| Crystal | Space group | Method | Remark | Result |
|---|---|---|---|---|
| FeGaAl | I4mm | DFT (r2SCAN) | - | magnetic moment 0.00 μB per formula unit |
| TaAl | P4/mmm, #123 | DFT (r2SCAN) | - | total spin moment 0.00 μB per formula unit |
| Cu3Au-type MnNi3 | - | DFT (r2SCAN) | - | magnetic moment 5.6 μB/formula unit |
| WCrSiN | Pmm2, #25 | r²SCAN+rVV10 | another spin order may be lower | net magnetic moment 1.41 μB/formula unit |
| Mo2F5 | C2/c, #15 | hybrid DFT (HSE06) | not the ground state | total magnetic moment 7.0 μB per formula unit |
| EuSr2I6 | C2/c, #15 | PBE+U | another spin order may be lower | magnetic moment 7.00 μB/formula unit |
| manganese dichloride | P-3m1, #164 | r²SCAN+U | the magnetic order is undecided | magnetic moment 5.00 μB per formula unit |
| VO2Br | Cm, #8 | r²SCAN+rVV10 | - | magnetic moment per formula unit 0.00 μB |
| L12 Fe3Pt | - | RPBE | - | magnetic moment 8.58 μB per formula unit |
| TiReSSe3 | P3m1 | r²SCAN+rVV10 | another spin order may be lower | net moment 0.90 μB/formula unit |
| Sr16RuSi7O32 | P1, #1 | r²SCAN0 | - | net magnetic moment 0.00 μB per formula unit |
| HfNbTe4 | P-3m1, #164 | optB86b-vdW | - | magnetic moment 0.00 μB/formula unit |
| BeV2O6 | P-1 | r²SCAN+U | - | magnetic moment 0.00 μB/formula unit |
| Re2O(PO4)2F | C2 | DFT (r2SCAN) | - | net moment 0.00 μB/formula unit |
| Zr(HPO3)2 | P-3m1 | r²SCAN+rVV10 | - | magnetic moment 0.00 μB/formula unit |
| AgZn2InSe4 | R3m, #160 | r²SCAN+rVV10 | - | net magnetic moment 0.00 μB/formula unit |
| K2MoBr4 | P4/mmm, #123 | r²SCAN+U+rVV10 | - | magnetic moment 0.00 μB/formula unit |
| Ti2Se | P4/nmm, #129 | DFT (r2SCAN) | the magnetic order is undecided | magnetic moment per formula unit 1.01 μB |
| Gd2Au2GaSb | P-6m2, #187 | PBE+U | another spin order may be lower | net magnetisation per formula unit 14.52 μB |
| Fe6GaAl | Cmmm, #65 | DFT (r2SCAN) | - | total spin moment per formula unit 14.47 μB |
| florenskyite (TiFeP) | - | DFT (r2SCAN) | - | net moment 0.00 μB/formula unit |
| FeNi2 | I4/mmm, #139 | MS2 | - | total magnetic moment per formula unit 4.05 μB |
| SbO2F | Pnma | DFT-PBEsol | - | total magnetic moment 0.00 μB per formula unit |
| RbNbWO6 | P4_1, #76 | DFT (r2SCAN) | - | total spin moment 0.00 μB per formula unit |